Crystal & Symmetry & Case & Method & Optical transition energy (median) [eV] \\
\hline
Mo1 O6 Sr3 & C2/m & under an applied pressure of 10 GPa & mBEEF & 8.346 \\
Mg2Pb3Se3S2 & Imm2 & - & hybrid DFT (HSE06) & 3.923 \\